Task: estimate the r2SCAN+rVV10 with HSE06 band edges result for a tellurium interstitial in cubic ordered Mg₀.₇₅Zn₀.₂₅Te (P4̄3m, #215) (defect formation energy minimized over growth conditions).
Answer: formation energy with Fermi level in mid gap 1.67 eV

Task: estimate the r2SCAN+rVV10 with HSE06 band edges result for phosphorus on the selenium site in rhombohedral BiSe₃Si (R3̄, #148) (defect formation energy minimized over growth conditions).
Answer: formation energy with Fermi level in mid gap 0.41 eV

Task: estimate the r2SCAN with HSE06 band edges result for interstitial nitrogen in ferroelectric orthorhombic hafnium dioxide (defect formation energy minimized over growth conditions) (remark: further charges may be stable).
Answer: formation energy with Fermi level in mid gap 5.29 eV

Q: What does r2SCAN with HSE06 band edges give for silicon on the phosphorus site in tetragonal lithium beryllium phosphide LiBeP (P4/nmm, #129) (defect formation energy minimized over growth conditions)?
A: The formation energy with Fermi level in mid gap is 0.91 eV.

Q: What does r2SCAN with HSE06 band edges give for interstitial Ag in rhombohedral AgBiSe2 (R-3m) (in the growth that favours it most)?
A: The formation energy with Fermi level in mid gap is 0.81 eV.

Q: What does r2SCAN+rVV10 with HSE06 band edges give for Ho on Cd's site in CdZnTe2 (R3m) (in the growth that favours it most)?
A: The formation energy with Fermi level in mid gap is 1.17 eV.

Q: What does r2SCAN with HSE06 band edges give for interstitial hydrogen in triclinic lithium niobium oxide Li₈Nb₂O₉ (P1̄, #2) (defect formation energy minimized over growth conditions)?
A: The formation energy with Fermi level in mid gap is 0.48 eV.

Q: What does r2SCAN with HSE06 band edges give for potassium on the barium site in monoclinic barium lanthanum silver sulfide Ba₂LaAg₅S₆ (C2/m, #12) (defect formation energy minimized over growth conditions)?
A: The formation energy with Fermi level in mid gap is -0.29 eV.

Task: estimate the r2SCAN with HSE06 band edges result for a zinc-on-magnesium antisite defect in cubic ordered Mg₀.₇₅Zn₀.₂₅O (Pm3̄m, #221) (defect formation energy minimized over growth conditions).
Answer: formation energy with Fermi level in mid gap 0.29 eV

Task: estimate the r2SCAN with HSE06 band edges result for arsenic on the silicon site in B20 ruthenium monosilicide (defect formation energy minimized over growth conditions) (remark: further charges may be stable).
Answer: formation energy with Fermi level in mid gap 0.70 eV

Q: What does r2SCAN with HSE06 band edges give for oxygen on the nitrogen site in monoclinic Sr(SCN)₂ (strontium thiocyanate) (C2/c, #15) (μi fixed by the host's decomposition phases)?
A: The formation energy with Fermi level in mid gap is 1.76 eV.

Task: estimate the r2SCAN with HSE06 band edges result for magnesium on the aluminum site in cubic ordered Ga₀.₂₅Al₀.₇₅N (P4̄3m, #215) (defect formation energy minimized over growth conditions) (remark: further charges may be stable).
Answer: formation energy with Fermi level in mid gap 1.01 eV

Q: What does r2SCAN with HSE06 band edges give for P on S's site in ternary skutterudite Ge3Ir2S3 (R-3) (site 18f at 0.05 0.6 0.1, in the growth that favours it most)?
A: The formation energy with Fermi level in mid gap is -0.24 eV.

Q: What does r2SCAN+rVV10 with HSE06 band edges give for a missing silicon atom in monoclinic As₄Ba₃Si₂ (C2/c, #15) (defect formation energy minimized over growth conditions) (remark: further charges may be stable)?
A: The formation energy with Fermi level in mid gap is 1.62 eV.

Task: estimate the r2SCAN with HSE06 band edges result for neodymium on the calcium site in beta-C2S (Wyck. 4e, frac. coords 0.02 0.0 0.3, defect's lowest-energy growth limit).
Answer: formation energy with Fermi level in mid gap -0.62 eV

Task: estimate the r2SCAN with HSE06 band edges result for terbium on the strontium site in NASICON-type O₂₄P₆SrZr₄ (defect formation energy minimized over growth conditions).
Answer: formation energy with Fermi level in mid gap 0.96 eV